Computed values

Crystal, Symmetry, Method, Result
AlZrCSi, P4/mmm, DFT-PBEsol, cell volume (Z = 1) 61.78 Å³; volume per atom 15.45 Å³
Mo3Bi, P-3m1, r2SCAN+rVV10, cell volume V (80 atoms) 1619 Å³
GdScO3, Pnma, MACE-MPA-0+D3(BJ) (machine-learned potential), cell volume V 249.4 Å³; number of formula units Z 4
HfTa2W4N7, C2/m, DFT (r2SCAN), unit cell volume 301.6 Å³; number of formula units Z 2; volume per atom 10.77 Å³
hexagonal cadmium(II) telluride, -, r2SCAN+rVV10, volume of the unit cell 138.6 Å³; number of formula units Z 2; volume per atom 34.66 Å³
AuGaSe2, P42/m, SevenNet-0 (machine-learned potential), unit-cell volume (8 atoms) 274.0 Å³
Li2YZrF8, I-4, DFT (r2SCAN), cell volume V (24 atoms) 278.2 Å³
CaCu2Ge2, I4/mmm, DFT-PBE, unit cell volume 179.0 Å³; number of atoms in the cell 10